We ran r²SCAN on Ga$_{2}$Se$_{5}$ (space group I4/m) and found that its calculated E$_{P}$ at the smallest direct gap is 2.29 eV.
We ran r2SCANh on chalcopyrite ZnSiP2 (space group I-42d) and found that its isotropic shear modulus is 60.6 GPa, its E$_{iso}$ is 150 GPa, its ν (polycrystalline) is 0.237, its elastic stiffness c11 is 152 GPa, its elastic stiffness c12 is 63.2 GPa and its elastic stiffness c13 is 69.1 GPa.
When Ba3PCl3 (space group Pm-3m) is calculated with LDA, the minimum optical phonon frequency ω$_{min}$ at the Γ point (imaginary modes negative) is 40.53 cm^-1.
We ran r2SCAN+U on CoNi$_{2}$O$_{8}$P$_{2}$ (space group P2$_{1}$) and found that its magnetic moment per atom is 0.0 μB/atom.